{"compound": "LiBiTi2O6", "space_group": "R3", "method": "r2SCAN", "unit cell volume (hexagonal axes, 30 atoms) [Å³]": 343.5}
{"compound": "SbAs3Se2Te4", "space_group": "Pm", "method": "r²SCAN+D3(BJ)", "cell volume [Å³]": 275.8, "number of atoms in the cell": 10, "volume per atom [Å³]": 27.58}